We ran RPA+ on HSE06's orbitals on diffusion of interstitial Cr in wurtzite aluminium nitride (charge state +3, unpaired electrons: 3) (remark: this method missed its lab check) and found that its ΔE_m for migration in the (0 0 1) plane is 2.52 eV.